Simulation summary

According to DFT-PBEsol, Ag₂WS₄ (silver tungsten sulfide) (I4̄2m) ([100] axis strained uniaxially by +2%) has a theoretical smallest direct gap of 1.658 eV.
At the r²SCAN+rVV10 level, Ba4CaCl10 (R-3m) shows an electron mass (in the ab plane) of 1.1 m_e and an electron mass (along c) of 1.3 m_e.
At the DFT-HSE06 level, Ag4Hg4V3O12(AsO4) (P2) shows a theoretical band gap of 2.56 eV.
According to r²SCAN+rVV10, K₂ZnI₂Br₂ (Ama2) has a nearest neighbours (Zn–Br) of 2.42 Å, a nearest neighbours (Zn–I) of 2.61 Å and a nearest neighbours (K–Br) of 3.19 Å.